pyrochlore Y<sub>2</sub>Hf<sub>2</sub>O<sub>7</sub> (No. 227)
functional: r²SCAN
phonon entropy at 50 K: 22 J/(mol K)
phonon entropy at 100 K: 73 J/(mol K)
phonon entropy at 200 K: 170 J/(mol K)
phonon entropy at 298 K: 250 J/(mol K)
phonon entropy at 600 K: 418 J/(mol K)
phonon entropy at 1000 K: 552 J/(mol K)

Pr2(C2O4)(HPO3)2·4H2O (P-1)
functional: r²SCAN
phonon entropy at 50 K: 51 J/(mol K)
phonon entropy at 100 K: 150 J/(mol K)
phonon entropy at 200 K: 333 J/(mol K)
phonon entropy at 298 K: 483 J/(mol K)
phonon entropy at 600 K: 822 J/(mol K)
phonon entropy at 1000 K: 1125 J/(mol K)

BaCa<sub>2</sub>In<sub>6</sub>O<sub>12</sub> (No. 174)
functional: r²SCAN
phonon entropy at 50 K: 32 J/(mol K)
phonon entropy at 100 K: 118 J/(mol K)
phonon entropy at 200 K: 304 J/(mol K)
phonon entropy at 298 K: 462 J/(mol K)
phonon entropy at 600 K: 790 J/(mol K)
phonon entropy at 1000 K: 1048 J/(mol K)

BaMnP2S8 (P-3)
functional: r²SCAN
phonon entropy at 50 K: 35 J/(mol K)
phonon entropy at 100 K: 110 J/(mol K)
phonon entropy at 200 K: 242 J/(mol K)
phonon entropy at 298 K: 340 J/(mol K)
phonon entropy at 600 K: 534 J/(mol K)
phonon entropy at 1000 K: 683 J/(mol K)

Ba<sub>6</sub>O<sub>5</sub>F (No. 12)
functional: r²SCAN
phonon entropy at 50 K: 52 J/(mol K)
phonon entropy at 100 K: 154 J/(mol K)
phonon entropy at 200 K: 317 J/(mol K)
phonon entropy at 298 K: 426 J/(mol K)
phonon entropy at 600 K: 629 J/(mol K)
phonon entropy at 1000 K: 780 J/(mol K)

BaSr<sub>4</sub>Au<sub>2</sub>O<sub>8</sub> (No. 139)
functional: r²SCAN
phonon entropy at 50 K: 42 J/(mol K)
phonon entropy at 100 K: 128 J/(mol K)
phonon entropy at 200 K: 284 J/(mol K)
phonon entropy at 298 K: 402 J/(mol K)
phonon entropy at 600 K: 640 J/(mol K)
phonon entropy at 1000 K: 826 J/(mol K)

Gd<sub>2</sub>ZnO<sub>4</sub> (No. 12)
functional: r²SCAN
phonon entropy at 50 K: 17.5 J/(mol K)
phonon entropy at 100 K: 52.5 J/(mol K)
phonon entropy at 200 K: 119.0 J/(mol K)
phonon entropy at 298 K: 172.2 J/(mol K)
phonon entropy at 600 K: 282.1 J/(mol K)
phonon entropy at 1000 K: 368.2 J/(mol K)

LaPtO<sub>3</sub> (No. 57)
functional: r²SCAN
phonon entropy at 50 K: 12.5 J/(mol K)
phonon entropy at 100 K: 38.5 J/(mol K)
phonon entropy at 200 K: 86.5 J/(mol K)
phonon entropy at 298 K: 124.0 J/(mol K)
phonon entropy at 600 K: 202.0 J/(mol K)
phonon entropy at 1000 K: 263.0 J/(mol K)

Sr<sub>5</sub>Si<sub>2</sub>N<sub>6</sub> (No. 15)
functional: r²SCAN
phonon entropy at 50 K: 29 J/(mol K)
phonon entropy at 100 K: 91 J/(mol K)
phonon entropy at 200 K: 204 J/(mol K)
phonon entropy at 298 K: 295 J/(mol K)
phonon entropy at 600 K: 490 J/(mol K)
phonon entropy at 1000 K: 647 J/(mol K)

YPSe3S (P-1)
functional: r2SCAN+rVV10
phonon entropy at 50 K: 28.2 J/(mol K)
phonon entropy at 100 K: 75.6 J/(mol K)
phonon entropy at 200 K: 149.4 J/(mol K)
phonon entropy at 298 K: 201.0 J/(mol K)
phonon entropy at 600 K: 300.0 J/(mol K)
phonon entropy at 1000 K: 375.0 J/(mol K)

AgMg3(CO3)4 (C2)
functional: r²SCAN
phonon entropy at 50 K: 16 J/(mol K)
phonon entropy at 100 K: 70 J/(mol K)
phonon entropy at 200 K: 196 J/(mol K)
phonon entropy at 298 K: 306 J/(mol K)
phonon entropy at 600 K: 560 J/(mol K)
phonon entropy at 1000 K: 782 J/(mol K)

Ag<sub>2</sub>CdSnSeS<sub>3</sub> (No. 8)
functional: r2SCAN+rVV10
phonon entropy at 50 K: 72.8 J/(mol K)
phonon entropy at 100 K: 145.6 J/(mol K)
phonon entropy at 200 K: 252.0 J/(mol K)
phonon entropy at 298 K: 324.8 J/(mol K)
phonon entropy at 600 K: 459.2 J/(mol K)
phonon entropy at 1000 K: 560.0 J/(mol K)

CsK(ClO<sub>4</sub>)<sub>2</sub> (No. 166)
functional: r²SCAN
phonon entropy at 50 K: 70 J/(mol K)
phonon entropy at 100 K: 149 J/(mol K)
phonon entropy at 200 K: 253 J/(mol K)
phonon entropy at 298 K: 328 J/(mol K)
phonon entropy at 600 K: 492 J/(mol K)
phonon entropy at 1000 K: 631 J/(mol K)

CuAl<sub>3</sub>Se<sub>5</sub> (No. 1)
functional: r²SCAN
phonon entropy at 50 K: 36.0 J/(mol K)
phonon entropy at 100 K: 102.6 J/(mol K)
phonon entropy at 200 K: 211.5 J/(mol K)
phonon entropy at 298 K: 288.9 J/(mol K)
phonon entropy at 600 K: 437.4 J/(mol K)
phonon entropy at 1000 K: 550.8 J/(mol K)

gamma-ZnCl<sub>2</sub>
functional: r2SCAN+rVV10
phonon entropy at 50 K: 16.5 J/(mol K)
phonon entropy at 100 K: 41.1 J/(mol K)
phonon entropy at 200 K: 79.8 J/(mol K)
phonon entropy at 298 K: 106.5 J/(mol K)
phonon entropy at 600 K: 156.6 J/(mol K)
phonon entropy at 1000 K: 194.4 J/(mol K)
lab value: ZnCl2 (tetragonal): standard entropy = 111.5 J/(mol K) (298 K)

Gd<sub>2</sub>W<sub>3</sub>O<sub>12</sub> (No. 60)
functional: r²SCAN
phonon entropy at 50 K: 78 J/(mol K)
phonon entropy at 100 K: 177 J/(mol K)
phonon entropy at 200 K: 338 J/(mol K)
phonon entropy at 298 K: 459 J/(mol K)
phonon entropy at 600 K: 707 J/(mol K)
phonon entropy at 1000 K: 911 J/(mol K)
lab value: Gd2W3O12 (C2/c): standard entropy = 385 J/(mol K) (298 K)

Cu<sub>4</sub>MnSi<sub>2</sub>S<sub>7</sub> (No. 5)
functional: r²SCAN
phonon entropy at 50 K: 43 J/(mol K)
phonon entropy at 100 K: 127 J/(mol K)
phonon entropy at 200 K: 280 J/(mol K)
phonon entropy at 298 K: 395 J/(mol K)
phonon entropy at 600 K: 622 J/(mol K)
phonon entropy at 1000 K: 797 J/(mol K)

K<sub>2</sub>LiAlH<sub>6</sub> (No. 166)
functional: r²SCAN
phonon entropy at 50 K: 10 J/(mol K)
phonon entropy at 100 K: 38 J/(mol K)
phonon entropy at 200 K: 92 J/(mol K)
phonon entropy at 298 K: 138 J/(mol K)
phonon entropy at 600 K: 252 J/(mol K)
phonon entropy at 1000 K: 360 J/(mol K)

Rb3V2Br9 (P63/mmc)
functional: r2SCAN+U+rVV10
phonon entropy at 50 K: 147 J/(mol K)
phonon entropy at 100 K: 312 J/(mol K)
phonon entropy at 200 K: 524 J/(mol K)
phonon entropy at 298 K: 657 J/(mol K)
phonon entropy at 600 K: 897 J/(mol K)
phonon entropy at 1000 K: 1075 J/(mol K)

CaMn<sub>3</sub>O(PO<sub>4</sub>)<sub>3</sub> (No. 11)
functional: r2SCAN+U
phonon entropy at 50 K: 20 J/(mol K)
phonon entropy at 100 K: 80 J/(mol K)
phonon entropy at 200 K: 214 J/(mol K)
phonon entropy at 298 K: 332 J/(mol K)
phonon entropy at 600 K: 604 J/(mol K)
phonon entropy at 1000 K: 836 J/(mol K)

LiBiF<sub>6</sub> (No. 148)
functional: r²SCAN
phonon entropy at 50 K: 22.4 J/(mol K)
phonon entropy at 100 K: 65.6 J/(mol K)
phonon entropy at 200 K: 145.6 J/(mol K)
phonon entropy at 298 K: 208.0 J/(mol K)
phonon entropy at 600 K: 334.4 J/(mol K)
phonon entropy at 1000 K: 432.8 J/(mol K)

SrPtIn2 (Cmcm)
functional: r²SCAN
phonon entropy at 50 K: 29.6 J/(mol K)
phonon entropy at 100 K: 77.6 J/(mol K)
phonon entropy at 200 K: 140.0 J/(mol K)
phonon entropy at 298 K: 178.4 J/(mol K)
phonon entropy at 600 K: 247.6 J/(mol K)
phonon entropy at 1000 K: 298.4 J/(mol K)

Tm(OH)2Cl (P21/m)
functional: r2SCAN+rVV10
phonon entropy at 50 K: 8.4 J/(mol K)
phonon entropy at 100 K: 29.4 J/(mol K)
phonon entropy at 200 K: 70.8 J/(mol K)
phonon entropy at 298 K: 106.2 J/(mol K)
phonon entropy at 600 K: 184.2 J/(mol K)
phonon entropy at 1000 K: 249.0 J/(mol K)

Sr<sub>2</sub>PdScO<sub>6</sub> (No. 14)
functional: r²SCAN
phonon entropy at 50 K: 15 J/(mol K)
phonon entropy at 100 K: 60 J/(mol K)
phonon entropy at 200 K: 151 J/(mol K)
phonon entropy at 298 K: 226 J/(mol K)
phonon entropy at 600 K: 381 J/(mol K)
phonon entropy at 1000 K: 504 J/(mol K)